YRu2Si2 (I4/mmm, no. 139), Ru_Si + Si_Ru antisite pair, charge: 0 | r²SCAN | energy cost of swapping two nearby atoms 3.66 eV
FeMo3S4 (P-1, no. 2), Fe_Mo + Mo_Fe antisite pair, charge: 0 | r²SCAN | energy cost of swapping two nearby atoms 1.81 eV
Nb4GaC2P (P-6m2, no. 187), Ga_Nb + Nb_Ga antisite pair, charge: 0 | r²SCAN | energy cost of swapping two nearby atoms 4.32 eV
CdSiP2 chalcopyrite, Cd_Si + Si_Cd antisite pair, charge: 0 | r²SCAN | energy cost of swapping two nearby atoms 2.14 eV
C4H4O2N2 (P-1), N and O on each other's sites, charge: 0 | r2SCAN+rVV10 | energy cost of swapping two nearby atoms 1.94 eV
V3Sn (Pm-3n, no. 223), Sn–V antisite pair, charge: 0 | r²SCAN | energy cost of swapping two nearby atoms 1.96 eV
TaW7 (P4/mmm, no. 123), Ta_W + W_Ta antisite pair, charge: 0 | r²SCAN | energy cost of swapping two nearby atoms 0.03 eV
Zr2Ga3 (Fdd2), Ga and Zr on each other's sites, charge: 0 | r²SCAN | energy cost of swapping two nearby atoms 3.36 eV